Crystal & Symmetry & Theory & Remark & Result \\
\hline
monoclinic Mg₈Tm & C2/m & DFT-r2SCAN & - & volume of the unit cell 423.9 Å³; number of atoms in the cell 18 \\
tetragonal FeMn₃Ni₄ & I4/mmm & r2SCAN+rVV10 & doubtful: it relaxed to a cell whose proportions differ from the given one's by over 8% & unit cell volume (16 atoms) 193.0 Å³ \\
trigonal RhLiRb₂Br₆ & P3̄m1 & DFT-r2SCAN & - & volume of the conventional unit cell 303.3 Å³; number of atoms in the cell 10 \\
monoclinic ordered Mg₀.₅Zn₀.₅S & Cm & MACE-MPA-0 (machine-learned potential) & - & cell volume (16 atoms) 346.5 Å³; volume per atom 21.65 Å³ \\